Calculated properties

Formula	Symmetry	Method	Result
Sr2Ni3PdAs4	P-4m2	r2SCAN	plasma frequency ω<sub>p</sub> 3.69 eV; √⟨v_F²⟩ 3.92 ×10⁵ m/s; ρ<sub>0</sub> × λ 16.6 ×10⁻¹⁶ Ω m²; minimum plasma energy ħω_p 2.78 eV; ω<sub>p</sub>,max 4.07 eV; figure of merit ρλ along the optimal transport axis 13.7 ×10⁻¹⁶ Ω m²
Tl<sub>2</sub>AgCuBr<sub>6</sub>	P2<sub>1</sub>/c	r2SCAN+U+rVV10	plasma frequency ω<sub>p</sub> 1.73 eV; √⟨v_F²⟩ 4.03 ×10⁵ m/s; ρ<sub>0</sub> × λ 68.4 ×10⁻¹⁶ Ω m²; minimum plasma energy ħω_p 1.20 eV; ω<sub>p</sub>,max 1.95 eV; figure of merit ρλ along the optimal transport axis 54.5 ×10⁻¹⁶ Ω m²
Ni8ZnGe2	Immm	r2SCAN	plasma frequency ω<sub>p</sub> 3.47 eV; √⟨v_F²⟩ 3.00 ×10⁵ m/s; ρ<sub>0</sub> × λ 14.1 ×10⁻¹⁶ Ω m²; minimum plasma energy ħω_p 2.94 eV; ω<sub>p</sub>,max 3.85 eV; figure of merit ρλ along the optimal transport axis 11.4 ×10⁻¹⁶ Ω m²
BaSc(AsO<sub>4</sub>)<sub>2</sub>	C2/m	r2SCAN	plasma frequency ω<sub>p</sub> 1.04 eV; √⟨v_F²⟩ 1.33 ×10⁵ m/s; ρ<sub>0</sub> × λ 65.5 ×10⁻¹⁶ Ω m²; minimum plasma energy ħω_p 0.40 eV; ω<sub>p</sub>,max 1.53 eV; figure of merit ρλ along the optimal transport axis 31.9 ×10⁻¹⁶ Ω m²
Y2ReC2	Pnma	r2SCAN	plasma frequency ω<sub>p</sub> 2.60 eV; √⟨v_F²⟩ 3.23 ×10⁵ m/s; ρ<sub>0</sub> × λ 26.6 ×10⁻¹⁶ Ω m²; minimum plasma energy ħω_p 2.21 eV; ω<sub>p</sub>,max 2.89 eV; figure of merit ρλ along the optimal transport axis 20.7 ×10⁻¹⁶ Ω m²
Pt<sub>8</sub>InGa<sub>2</sub>	C2/m	r2SCAN	plasma frequency ω<sub>p</sub> 3.86 eV; √⟨v_F²⟩ 3.99 ×10⁵ m/s; ρ<sub>0</sub> × λ 14.7 ×10⁻¹⁶ Ω m²; minimum plasma energy ħω_p 3.46 eV; ω<sub>p</sub>,max 4.39 eV; figure of merit ρλ along the optimal transport axis 11.8 ×10⁻¹⁶ Ω m²
EuNpN<sub>3</sub>	Imma	r2SCAN	plasma frequency ω<sub>p</sub> 1.38 eV; √⟨v_F²⟩ 0.98 ×10⁵ m/s; ρ<sub>0</sub> × λ 29.6 ×10⁻¹⁶ Ω m²; minimum plasma energy ħω_p 1.20 eV; ω<sub>p</sub>,max 1.62 eV; figure of merit ρλ along the optimal transport axis 21.3 ×10⁻¹⁶ Ω m²
Ni2VS3	P21/m	r2SCAN+rVV10	plasma frequency ω<sub>p</sub> 1.89 eV; √⟨v_F²⟩ 2.17 ×10⁵ m/s; ρ<sub>0</sub> × λ 33.3 ×10⁻¹⁶ Ω m²; minimum plasma energy ħω_p 0.87 eV; ω<sub>p</sub>,max 2.82 eV; figure of merit ρλ along the optimal transport axis 16.5 ×10⁻¹⁶ Ω m²
SrPdIn<sub>5</sub>	P4/mmm	r2SCAN	plasma frequency ω<sub>p</sub> 5.55 eV; √⟨v_F²⟩ 9.20 ×10⁵ m/s; ρ<sub>0</sub> × λ 15.6 ×10⁻¹⁶ Ω m²; minimum plasma energy ħω_p 4.94 eV; ω<sub>p</sub>,max 5.83 eV; figure of merit ρλ along the optimal transport axis 14.5 ×10⁻¹⁶ Ω m²
Mg6ZnCrO8	P4/mmm	r2SCAN+U	plasma frequency ω<sub>p</sub> 1.85 eV; √⟨v_F²⟩ 4.58 ×10⁵ m/s; ρ<sub>0</sub> × λ 67.9 ×10⁻¹⁶ Ω m²; minimum plasma energy ħω_p 0.72 eV; ω<sub>p</sub>,max 2.21 eV; figure of merit ρλ along the optimal transport axis 47.9 ×10⁻¹⁶ Ω m²
TaCo<sub>4</sub>Al<sub>3</sub>	I4/mmm	r2SCAN	plasma frequency ω<sub>p</sub> 3.36 eV; √⟨v_F²⟩ 4.64 ×10⁵ m/s; ρ<sub>0</sub> × λ 21.1 ×10⁻¹⁶ Ω m²; minimum plasma energy ħω_p 2.09 eV; ω<sub>p</sub>,max 3.84 eV; figure of merit ρλ along the optimal transport axis 16.6 ×10⁻¹⁶ Ω m²
Sc<sub>2</sub>As	Pnma	r2SCAN	plasma frequency ω<sub>p</sub> 1.35 eV; √⟨v_F²⟩ 1.68 ×10⁵ m/s; ρ<sub>0</sub> × λ 53.1 ×10⁻¹⁶ Ω m²; minimum plasma energy ħω_p 1.27 eV; ω<sub>p</sub>,max 1.38 eV; figure of merit ρλ along the optimal transport axis 51.6 ×10⁻¹⁶ Ω m²
Sr3Au6Sn5	Pmmn	r2SCAN	plasma frequency ω<sub>p</sub> 3.34 eV; √⟨v_F²⟩ 5.25 ×10⁵ m/s; ρ<sub>0</sub> × λ 26.1 ×10⁻¹⁶ Ω m²; minimum plasma energy ħω_p 2.58 eV; ω<sub>p</sub>,max 4.17 eV; figure of merit ρλ along the optimal transport axis 16.5 ×10⁻¹⁶ Ω m²
Ni<sub>9</sub>Si<sub>4</sub>B<sub>2</sub>	I-42m	r2SCAN	plasma frequency ω<sub>p</sub> 3.00 eV; √⟨v_F²⟩ 3.31 ×10⁵ m/s; ρ<sub>0</sub> × λ 19.2 ×10⁻¹⁶ Ω m²; minimum plasma energy ħω_p 2.05 eV; ω<sub>p</sub>,max 4.32 eV; figure of merit ρλ along the optimal transport axis 9.76 ×10⁻¹⁶ Ω m²
Cu<sub>3</sub>NiSe<sub>4</sub>	P-43m	r2SCAN	plasma frequency ω<sub>p</sub> 2.95 eV; √⟨v_F²⟩ 2.84 ×10⁵ m/s; ρ<sub>0</sub> × λ 17.6 ×10⁻¹⁶ Ω m²
Ca<sub>3</sub>Pd<sub>7</sub>As<sub>4</sub>	C2/m	r2SCAN	plasma frequency ω<sub>p</sub> 2.65 eV; √⟨v_F²⟩ 3.27 ×10⁵ m/s; ρ<sub>0</sub> × λ 25.1 ×10⁻¹⁶ Ω m²; minimum plasma energy ħω_p 2.12 eV; ω<sub>p</sub>,max 3.30 eV; figure of merit ρλ along the optimal transport axis 16.1 ×10⁻¹⁶ Ω m²